formula & space group & theory & remark & result \\
\hline
KNa2FeH6 & P-1 & r2SCAN & - & E$_{hull}$ 60 meV per atom; cohesive energy (E$_{coh}$) 2.33 eV atom⁻¹; density ρ 2.05 g cm⁻³ \\
Rb$_3$Pm$_2$ErS$_6$ & C2/m, No. 12 & r2SCAN+rVV10 & 4f levels left out & E$_{hull}$ 4 meV per atom; density ρ 4.50 g cm⁻³ \\
C$_{32}$H$_{32}$Br$_2$N$_4$Pd & P-1, No. 2 & r2SCAN+rVV10 & - & E$_{hull}$ 159 meV per atom; cohesive energy (E$_{coh}$) 4.97 eV atom⁻¹; density ρ 1.67 g cm⁻³ \\
Ga4SnO7 & Pmn21 & r2SCAN & - & E$_{hull}$ 95 meV per atom; cohesive energy (E$_{coh}$) 4.75 eV atom⁻¹; density ρ 4.84 g cm⁻³; spin-orbit-corrected formation energy per atom -1.875 eV atom⁻¹ \\
Rb$_2$AgVTe$_4$ & Fddd, No. 70 & r2SCAN+rVV10 & - & E$_{hull}$ 37 meV per atom; cohesive energy (E$_{coh}$) 3.18 eV atom⁻¹; density ρ 4.89 g cm⁻³; spin-orbit-corrected formation energy per atom -0.702 eV atom⁻¹ \\
Na(ClO$_2$)F$_2$ & Cmcm, No. 63 & r2SCAN & - & E$_{hull}$ 39 meV per atom; cohesive energy (E$_{coh}$) 2.77 eV atom⁻¹; density ρ 2.36 g cm⁻³ \\
CoMn$_2$Ti$_3$(PO$_4$)$_6$ & P1, No. 1 & r2SCAN+U & - & E$_{hull}$ 15 meV per atom; density ρ 3.29 g cm⁻³ \\
Y$_{12}$InGa$_7$ & I4/mcm, No. 140 & r2SCAN & - & E$_{hull}$ 0.0 meV per atom; cohesive energy (E$_{coh}$) 4.25 eV atom⁻¹; density ρ 5.41 g cm⁻³ \\
Ba$_2$VO$_4$ & I4/mmm, No. 139 & r2SCAN+U & - & E$_{hull}$ 21 meV per atom; density ρ 6.09 g cm⁻³ \\
LiTl$_2$Rh$_3$F$_{12}$ & R-3m, No. 166 & r2SCAN & - & E$_{hull}$ 18 meV per atom; cohesive energy (E$_{coh}$) 3.82 eV atom⁻¹; density ρ 5.87 g cm⁻³; spin-orbit-corrected formation energy per atom -1.988 eV atom⁻¹ \\
Fe$_3$OF$_5$ & Pmn2$_1$, No. 31 & r2SCAN+U & - & E$_{hull}$ 23 meV per atom; density ρ 4.36 g cm⁻³ \\
RbCrP$_2$Se$_3$S$_4$ & C2, No. 5 & r2SCAN+rVV10 & - & E$_{hull}$ 3 meV per atom; cohesive energy (E$_{coh}$) 3.56 eV atom⁻¹; density ρ 3.33 g cm⁻³ \\
Cs$_2$TlGa$_3$F$_{12}$ & R-3m, No. 166 & r2SCAN & - & E$_{hull}$ 0.0 meV per atom; cohesive energy (E$_{coh}$) 4.15 eV atom⁻¹; density ρ 5.08 g cm⁻³; spin-orbit-corrected formation energy per atom -2.890 eV atom⁻¹ \\
Rb$_3$Mg$_2$SnBr$_9$ & P-3m1, No. 164 & r2SCAN+rVV10 & - & E$_{hull}$ 44 meV per atom; cohesive energy (E$_{coh}$) 3.16 eV atom⁻¹; density ρ 3.90 g cm⁻³; spin-orbit-corrected formation energy per atom -1.628 eV atom⁻¹ \\
Cs$_3$Nd$_2$ErS$_6$ & C2/m, No. 12 & r2SCAN+rVV10 & 4f levels left out & E$_{hull}$ 8 meV per atom; density ρ 4.85 g cm⁻³ \\
SrCa$_4$Cu$_2$N$_4$ & P4/ncc, No. 130 & r2SCAN & - & E$_{hull}$ 0.0 meV per atom; cohesive energy (E$_{coh}$) 4.16 eV atom⁻¹; density ρ 3.53 g cm⁻³ \\
Y$_2$ZnTe$_4$ & Pnma, No. 62 & r2SCAN+rVV10 & - & E$_{hull}$ 40 meV per atom; cohesive energy (E$_{coh}$) 4.23 eV atom⁻¹; density ρ 5.36 g cm⁻³; spin-orbit-corrected formation energy per atom -1.307 eV atom⁻¹ \\
RaLa2ZnO5 & I4/mcm & r2SCAN & - & E$_{hull}$ 0.0 meV per atom; cohesive energy (E$_{coh}$) 5.81 eV atom⁻¹; density ρ 7.64 g cm⁻³; spin-orbit-corrected formation energy per atom -3.030 eV atom⁻¹ \\
BaMn$_2$TiSi$_2$O$_{10}$ & P2$_1$/m, No. 11 & r2SCAN+U & - & E$_{hull}$ 87 meV per atom; density ρ 4.19 g cm⁻³ \\
RbBaNpO$_4$ & I4mm, No. 107 & r2SCAN & - & E$_{hull}$ 0.0 meV per atom; cohesive energy (E$_{coh}$) 5.64 eV atom⁻¹; density ρ 6.65 g cm⁻³; spin-orbit-corrected formation energy per atom -3.016 eV atom⁻¹ \\
Al(OH)$_2$Cl·2H$_2$O & C2/c, No. 15 & r2SCAN+rVV10 & - & E$_{hull}$ 8 meV per atom; cohesive energy (E$_{coh}$) 4.08 eV atom⁻¹; density ρ 1.81 g cm⁻³ \\
K$_2$SrPa$_2$O$_7$ & I4/mmm, No. 139 & r2SCAN & - & E$_{hull}$ 49 meV per atom; cohesive energy (E$_{coh}$) 6.28 eV atom⁻¹; density ρ 5.75 g cm⁻³; spin-orbit-corrected formation energy per atom -3.282 eV atom⁻¹ \\
CrNpMoO$_6$ & P-31c, No. 163 & r2SCAN+U & - & E$_{hull}$ 116 meV per atom; density ρ 7.50 g cm⁻³; spin-orbit-corrected formation energy per atom -2.614 eV atom⁻¹ \\
CaFe$_3$F$_9$ & P2$_1$/m, No. 11 & r2SCAN+U & - & E$_{hull}$ 22 meV per atom; density ρ 3.78 g cm⁻³ \\